Simulation summary

beta-Ga2O3, (C_O + Ga_i) complex / HSE06 hybrid DFT (remark: C_O–Ga_i(+7) may not be converged; C_O–Ga_i(+6) may not be converged) / transition level above valence band (+7/+6) 1.56 eV / transition level below conduction band (+7/+6) 2.63 eV
tetragonal ScNiPt6 (No. 123) / r2SCAN meta-GGA / magnetic moment 0.00 μB per atom
monoclinic Na2LuScSeS3 (No. 6) / r2SCAN meta-GGA / lowest optical phonon at the zone centre (negative if imaginary) 86.12 cm⁻¹ / mean electronic relative permittivity 5.354 / long-wavelength refractive index (mean over directions) 2.314
Nb2NiSi2 (C2/m) / r2SCAN meta-GGA / elastic constant (C46) 4.7 GPa
orthorhombic Sc2TiO5 (No. 36), absolute temperature 600 K / r2SCAN meta-GGA / frequency below which heat is carried in 100 nm grains (50%) 97 cm-1 / frequency below which heat is carried in 100 nm grains (90%) 344 cm-1
monoclinic PtSeS (No. 12) / r2SCAN+rVV10 / elastic constant (C44) 52.4 GPa / elastic constant (C55) 13.0 GPa / elastic constant (C66) 8.2 GPa / elastic constant (C15) -0.8 GPa / elastic constant (C25) -4.7 GPa / elastic constant (C35) -20.2 GPa
CuAu2F8 (P-1) / r2SCAN+rVV10 / shear modulus 15.2 GPa / Young's modulus 40.5 GPa / Poisson ratio 0.34 / density 6.97 g/cm³ / hydrostatic bulk modulus 36.7 GPa / universal anisotropy index 4.9
triclinic Ra2CuMn(P2O7)2 (No. 1) / r2SCAN+U / formation energy -2.64 eV per atom
tetragonal ordered GeAs0.25P0.75 (No. 107) / DFT (PBEsol) (remark: without LO-TO splitting) / highest zone-center phonon 321 cm⁻¹
tetragonal Ca2MgAu4Zn3 (No. 115) / r2SCAN meta-GGA / field gradient Vzz (Ca) 1.03 ×10²¹ V/m² / field gradient's asymmetry (Ca) 0.21 / quadrupole coupling size (Ca) 1.01 MHz / highest NQR line (Ca) 0.216 MHz / field gradient Vzz (Mg) -0.13 ×10²¹ V/m² / field gradient's asymmetry (Mg) 0.00
MnCr2Se4 (C2/m) / r2SCAN meta-GGA / shear modulus 36.2 GPa / Young's modulus 90.9 GPa / Poisson ratio 0.26 / density 5.50 g/cm³ / hydrostatic bulk modulus 61.1 GPa / universal anisotropy index 0.31
cubic Mg2PdAu (No. 225) / r2SCAN meta-GGA / states at the Fermi level per eV per atom of its element (Pd 4d) 0.16 / states at the Fermi level per eV per atom of its element (Au 5d) 0.053